Q: What does r2SCAN+rVV10 give for HfS2 (hafnium(IV) sulfide) in R-3m, No. 166?
A: The modulus of elasticity in shear is 23.2 GPa, the E is 57.8 GPa, the Poisson's coefficient ν is 0.25, the ρ_calc is 5.94 g/cm3, the bulk modulus of elasticity is 28.5 GPa and the universal elastic anisotropy (AU) is 9.3.
In experiments on HfS2 (P-3m1), the bulk modulus is 31.9 GPa. In experiments on HfS2 (hexagonal, P-3m1), the density is 6.03 g/cm³ (theoretical density).

Task: estimate the r2SCAN+rVV10 result for FeSi-type CoSi(001) with a Pt3Sn(111) overlayer.
Answer: interface spacing 1.95 Å

Task: estimate the r2SCAN+rVV10 result for RhTeCl in C2/m (at 600 K).
Answer: median heat-carrier speed in the most thermally conductive direction 1.8 km s⁻¹ and median lifetime of heat-carrying phonons along the direction of highest thermal conductivity 7.5 ps

Q: What does r2SCAN+rVV10 with HSE06 band edges give for Pmc21 ScAlN2(010) [wurtzite (10-10)] on Pm-3m SrTiO3(110), fit 2?
A: The valence band offset Ev(ScAlN2) − Ev(SrTiO3) is 1.02 eV and the conduction band offset Ec(ScAlN2) − Ec(SrTiO3) is 1.89 eV.

Task: estimate the r2SCAN+rVV10 with HSE06 band edges result for a F substitutional on O (F_{O}) in C28H20Br2HgN8O2 in P-1, No. 2 (remark: further charges may be stable).
Answer: donor level (+1/0) above Ev 0.85 eV and donor level (+1/0) below Ec 1.65 eV

Q: What does PET-OMat-S (machine-learned potential) give for La2Rh4FeP3 in P-4m2, No. 115?
A: The enthalpy of formation is -0.97 eV atom⁻¹.

Task: estimate the r2SCAN with HSE06 band edges result for an interstitial As atom (As_{i}) in B-ditantalum pentoxide (optimal growth conditions for forming the defect) (remark: further charges may be stable).
Answer: formation energy (EF = Eg/2) 0.62 eV

Q: What does r2SCAN meta-GGA give for Cu2Au3Zn in Cmmm, No. 65?
A: The copper 3d occupation number per atom is 9.8, the band center ε_3d − EF of occupied Cu states is -2.57 eV, the gold 5d occupation number per atom is 9.8, the band center ε_5d − EF of occupied Au states is -4.93 eV, the zinc 3d occupation number per atom is 10 and the band center ε_3d − EF of occupied Zn states is -7.84 eV.

Task: estimate the r2SCAN meta-GGA result for In4Al2AsSb5 in P3m1, No. 156.
Answer: minimum optical phonon frequency ω_min at the Γ point (imaginary modes negative) 25.70 cm⁻¹

Task: estimate the r2SCAN with HSE06 band edges result for the Ge vacancy (V_{Ge}) in wurtzite-stannite Cu2HgGeS4 in Pmn21, No. 31 (optimal growth conditions for forming the defect) (remark: further charges may be stable).
Answer: formation energy (EF = Eg/2) 3.12 eV

Task: estimate the EV93 result for Co4Cu5Ni in P2/m, No. 10 (+1.6% [100] uniaxial strain).
Answer: magnetic moment 0.73 μB/atom

Task: estimate the HSE06 hybrid DFT result for Ga5As4Sb(100) in I-4m2, No. 119 (film 8.1 angstroms in thickness).
Answer: valence band maximum below the vacuum level 5.08 eV

Task: estimate the HSE06 hybrid DFT result for a Re substitutional on Hf (Re_{Hf}) in Hf16.67Si16.67O66.67 glass (at.%) (mean value for the sites sampled) (remark: this method missed its lab check; a learned potential made the glass).
Answer: +1 → 0 charge transition level above the valence band top, atoms fixed in the relaxed structure of charge state +1 4.57 eV, Ec − E_vert(+1→0) 1.36 eV, 0 → +1 charge transition level above the valence band top, atoms fixed in the relaxed structure of charge state 0 1.36 eV, Ec − E_vert(0→+1) 4.58 eV, 0 → -1 charge transition level above the valence band top, atoms fixed in the relaxed structure of charge state 0 5.54 eV and Ec − E_vert(0→-1) 0.40 eV

Q: What does HSE12 give for Sr2ZnGa2(010) in C2/m, No. 12 (film 7.1 angstroms in thickness)?
A: The work function φ is 3.31 eV.

Q: What does r2SCAN with HSE06 band edges give for a Sb substitutional on Ge (Sb_{Ge}) in Cu2CdGeTe2S2 in C2, No. 5?
A: The ZPL energy for hole capture by the 0 charge state is 0.58 eV, the lattice relaxation energy for hole capture by the 0 charge state is 0.15 eV, the mean phonon energy Eph for capture of a hole by the 0 charge state is 15 meV, the lower bound to the Huang-Rhys S factor for hole capture at a centre in charge state 0 is 10.4, the classical hole capture barrier from the configuration coordinate diagram (initial charge 0) is 0.31 eV and the emission peak energy for radiative hole capture in charge state 0 is 0.43 eV.

Q: What does r2SCAN meta-GGA give for Y3Ga3Al2 in Cmcm, No. 63?
A: The orbital-resolved DOS at EF for Y 4d (eV⁻¹ per Y atom) is 0.84, the orbital-resolved DOS at EF for Ga 4s (eV⁻¹ per Ga atom) is 0.031, the orbital-resolved DOS at EF for Ga 4p (eV⁻¹ per Ga atom) is 0.24 and the orbital-resolved DOS at EF for Al 3p (eV⁻¹ per Al atom) is 0.22.

Task: estimate the r2SCAN meta-GGA result for Ti2MnCoRh2Al2 in P-4m2, No. 115.
Answer: Co–Al nearest-neighbor distance 2.59 Å, Rh–Al nearest-neighbor distance 2.59 Å, Ti–Co nearest-neighbor distance 2.59 Å, Ti–Rh nearest-neighbor distance 2.59 Å and Ti–Mn nearest-neighbor distance 2.64 Å

Task: estimate the r2SCAN meta-GGA result for Y12Ni5Al in Immm.
Answer: plasma energy 1.68 eV, rms electron group velocity at EF 1.70 ×10⁵ m/s, electrical resistivity times electron MFP 32.0 ×10⁻¹⁶ Ω m², minimum plasma energy ħω_p 1.62 eV, highest plasma frequency ωp in any direction 1.78 eV and resistivity scaling figure of merit ρλ for the best axis 29.3 ×10⁻¹⁶ Ω m²

Q: What does r2SCAN meta-GGA give for SrZn3 in Pnma, No. 62?
A: The dNN(Zn–Zn) is 2.52 Å and the Sr–Zn nearest-neighbor distance is 3.19 Å.

Task: estimate the r2SCAN meta-GGA result for LiSrSbS3 in P21/c, No. 14.
Answer: Sb–S nearest-neighbor distance 2.43 Å, Li–S nearest-neighbor distance 2.57 Å and Sr–S nearest-neighbor distance 2.98 Å

Q: What does r2SCAN+DMFT at 600 K with a fixed double counting give for Ti8C4O3 in C2/m, No. 12?
A: The proportion of states on the magnetic ions at the poorer edge of the DMFT band gap, defined as 0 if the gap is absent or set by a broad band is 0.00 %.

Q: What does r2SCAN meta-GGA give for Y4Si2O7S3 in I41/amd, No. 141 (remark: has imaginary modes)?
A: The largest imaginary phonon frequency is -24 cm⁻¹, the upper limit of the phonon spectrum is 1061 cm⁻¹ and the highest long-wavelength LO phonon frequency ωLO is 1061 cm⁻¹.

Q: What does r2SCAN+rVV10 give for GaSb(110) (F-43m) on an Y2O3(110) (Ia-3) substrate?
A: The work of separation per unit area is 0.55 J/m², the shortest nearest-neighbor distance across the interface is 1.88 Å and the interface dipole potential step ΔV is 1.38 eV.

Task: estimate the r2SCAN meta-GGA result for Sr2Pt3Au4 in Fmmm, No. 69 (remark: elastically unstable).
Answer: ρ_calc 14.2 g/cm3